{"compound": "hexagonal Nb₄ZnInC₂", "space_group": "P6̄m2, hexagonal", "method": "r2SCAN", "formation energy per atom [eV atom⁻¹]": -0.5}